Simulation summary

Sr$_{4}$Rh$_{2}$HfO$_{9}$ in P321 / r2SCAN / in-plane (ab) electron effective mass 34 m_e / electron effective mass along [001] 3.0 m_e
wurtzite BAs / r2SCAN / effective mass of electrons 0.31 m_e
Rb2Cu2Cl5 in Ima2 / r2SCAN+U+rVV10 / electric field gradient V$_{zz}$ at Rb -2.37 ×10²¹ V/m² / asymmetry parameter of the electric field gradient at Rb 0.09 / abs(C$_{Q}$) for Rb 7.67 MHz / highest pure quadrupole resonance frequency of rubidium 3.84 MHz
Zr$_{2}$Ge in I4/mcm / r2SCAN / average volume per atom 20.0 Å³/atom
Sn$_{2}$Sb$_{2}$Te$_{5}$ in P$\bar{3}$m1, mobile electrons / r2SCAN + SOC (remark: The undoped crystal's own electrons and holes change the coefficient by 10 μV/K or more up to 10¹⁸ per cm³ at 300 K, up to 10¹⁹ at 600 K and up to 10²⁰ at 900 K, and the second set's often at heavier doping and lower temperature too. Those values, of which some even have their sign reversed, hang on the gap, and on giving electrons and holes the same relaxation time. r2SCAN usually makes a gap too narrow. HSE06 gives these bands a gap of 0.15 eV) / 900 K Seebeck coefficient when doped to 1e+18 carriers per cubic centimeter 126 uV/K
AgCrO2F2 in P21/m / r2SCAN+U shifted to the HSE06 gap / computed absorption onset relative to the band gap 0.12 eV / direct optical absorption onset E$_{onset}$ at 10 μm⁻¹ 1.95 eV / theoretical maximum power conversion efficiency of a 0.5 μm thick solar cell from direct absorption 23.1 %
BaW$_{2}$O$_{4}$(PO$_{4}$)$_{2}$ in P2$_{1}$/c, temperature: 300 / HSE06 / κ$_{L}$,c (300 K, BTE, HSE06) 2.02 W/mK
HfZrO4 in Pc, vacancy of Zr next to interstitial H, an ordered alloy / r2SCAN (remark: v_Zr–H_i(-5) may not be converged) / metastable charge-state transition level (4-/5-) referenced to the VBM 3.48 eV
MgPdGa in P$\bar{6}$m2 / r2SCAN / abs(C$_{Q}$) for Pd 25.4 MHz / highest pure quadrupole resonance frequency of palladium 7.63 MHz / electric field gradient V$_{zz}$ at Ga 13.0 ×10²¹ V/m² / asymmetry parameter of the electric field gradient at Ga 0.00 / abs(C$_{Q}$) for Ga 53.7 MHz / highest pure quadrupole resonance frequency of gallium 26.9 MHz
AgCuHgGeSe$_{4}$ in Ama2 / N12 / density of states N(E) averaged over approximately E$_{F}$ ± 0.4 eV 0.417 states/eV per atom
Rb2Cu2VTe4 in C222 / r2SCAN+rVV10 / electric field gradient V$_{zz}$ at Rb -1.67 ×10²¹ V/m² / asymmetry parameter of the electric field gradient at Rb 0.21 / abs(C$_{Q}$) for Rb 5.41 MHz / highest pure quadrupole resonance frequency of rubidium 2.72 MHz / electric field gradient V$_{zz}$ at V 1.55 ×10²¹ V/m² / asymmetry parameter of the electric field gradient at V 0.30
RbMgRhF$_{6}$ in Imma / r2SCAN / hole eff. mass (a direction) 2.0 m_e / c-axis hole mass m$_{h}$,c 41 m_e
Rb$_{2}$CuCl$_{4}$ in Cmce / r2SCAN+U+rVV10 / abs(C$_{Q}$) for Cu 70.4 MHz / highest pure quadrupole resonance frequency of copper 35.2 MHz
Ag$_{3}$(AsF$_{6}$)I$_{2}$ in C2/m / r2SCAN+rVV10 shifted to the HSE06 gap / refractive index in the long-wavelength limit 1.92 / electronic dielectric constant 3.69 / refractive index at 589 nm 1.98 / double refraction at long wavelengths 0.128 / birefringence value (Δn) at λ = 589 nm 0.151 / V-number 21
SrCa$_{2}$O$_{3}$ in P$\bar{3}$m1 / r2SCAN / largest principal value of the r2SCAN BTE lattice thermal conductivity tensor at 300 K 9.52 W/mK
La$_{5}$V$_{2}$O$_{12}$ in C2 / r2SCAN+U / first moment of the normalized lanthanum partial phonon density of states 140 cm-1 / first moment of the normalized vanadium partial phonon density of states 328 cm-1 / first moment of the normalized oxygen partial phonon density of states 382 cm-1
CaAg$_{2}$Ga$_{3}$ in P6/mmm / r2SCAN / L* 79 / CIELAB a* (+ red, − green) 8 / CIELAB b* (+ yellow, − blue) -4 / chroma C* 9
NbNi$_{4}$ in I4/m / r2SCAN / formation energy -0.17 eV atom⁻¹
Rb2CuVS4 in Fddd / r2SCAN+rVV10 / gravimetric heat capacity at constant volume (298 K) 0.437 J/g·K
V$_{3}$B$_{4}$ in Immm, at 600 K / r2SCAN / cubic anharmonic force as a percentage of the harmonic force at classical thermal displacements 16 / percentage of the inverse lifetime of heat-carrying phonons due to four-phonon collisions 2 / percentage of lattice thermal conductivity from wave-like tunnelling 1
Ni2InGaO5 in P2 / r2SCAN+U / total magnetic moment per atom 0.11 Bohr magnetons per atom
Hf3RhIr2Al3 in P-62m / r2SCAN / unscreened Drude plasma energy 3.60 eV / smallest eigenvalue of the unscreened plasma frequency tensor 2.47 eV / energy of the lowest plasmon mode 18.23 eV / α$_{s}$ (opaque sample) 47 % / luminous transmittance of a 10 nm thick film 21 % / hyperbolic window width 0.00 eV
Sr$_{2}$MgPd$_{4}$In$_{3}$ in P$\bar{4}$m2 / r2SCAN / abs(C$_{Q}$) for Mg 5.55 MHz / highest pure quadrupole resonance frequency of magnesium 1.66 MHz
CdZn$_{2}$SeTe$_{2}$ in I$\bar{4}$m2 / PBEsol / lowest zone-center optical phonon frequency (negative if imaginary) 39.20 cm-1
Na2PtC2 in P-3m1 / r2SCAN + SOC (remark: The undoped crystal's own electrons and holes change the coefficient by 10 μV/K or more up to 10¹⁹ per cm³ at 300 K, up to 10²⁰ at 600 K and up to 10²⁰ at 900 K, and the second set's often at heavier doping and lower temperature too. Those values, of which some even have their sign reversed, hang on the gap, and on giving electrons and holes the same relaxation time. r2SCAN usually makes a gap too narrow. HSE06 gives these bands a gap of 0.62 eV) / σ$_{aa}$/τ at zero doping and T = 300 K 0.089 ×10¹⁸ per Ω m s / σ$_{aa}$/τ at zero doping and T = 600 K 1.1 ×10¹⁸ per Ω m s / σ$_{aa}$/τ at zero doping and T = 900 K 3.2 ×10¹⁸ per Ω m s / c-axis electrical conductivity per relaxation time σ/τ of the undoped material at 300 K 0.57 ×10¹⁸ per Ω m s / c-axis electrical conductivity per relaxation time σ/τ of the undoped material at 600 K 7.1 ×10¹⁸ per Ω m s / c-axis electrical conductivity per relaxation time σ/τ of the undoped material at 900 K 20 ×10¹⁸ per Ω m s
Li$_{4}$HgP$_{2}$ in Cc / r2SCAN+rVV10 / computed electronic band gap 1.15 eV
Ba$_{2}$TiSe$_{2}$S$_{2}$ in I4/mmm / HSE06 + SOC / n$_{i}$ at 300 K 1.6e+16 cm⁻³ / n$_{i}$ at 600 K 1.5e+18 cm⁻³ / n$_{i}$ at 900 K 9.5e+18 cm⁻³
Pd$_{5}$Au$_{6}$Zn in Immm / r2SCAN / ρλ along the worst axis 15.8 ×10⁻¹⁶ Ω m²
CaBiRuO6 in P-31c, at 600 K / r2SCAN / cubic anharmonic force as a percentage of the harmonic force at classical thermal displacements 21 / percentage of the inverse lifetime of heat-carrying phonons due to four-phonon collisions 8 / percentage of lattice thermal conductivity from wave-like tunnelling 13
RbGdS$_{2}$ in R$\bar{3}$m / r2SCAN+rVV10 / energy offset ΔE to the next same-spin valence band 0.00 eV
Mg3TaPt4 in P4/mmm / r2SCAN / unscreened Drude plasma energy 5.70 eV / smallest eigenvalue of the unscreened plasma frequency tensor 5.41 eV / energy of the lowest plasmon mode 16.15 eV / Q$_{LSP}$ (−ε′/ε″) at 633 nm 0.64 / α$_{s}$ (opaque sample) 32 % / luminous transmittance of a 10 nm thick film 27 %
Cs$_{3}$SnS$_{3}$ in C2/c, 119Sn Mössbauer spectroscopy / r2SCAN+rVV10 / Sn Mössbauer shift δ (w.r.t. CaSnO$_{3}$ or SnO$_{2}$) 1.52 mm/s / ΔE$_{Q}$(Sn) 0.37 mm/s / electric field gradient V$_{zz}$ at Sn -4.26 ×10²¹ V/m² / asymmetry parameter of the electric field gradient at Sn 0.50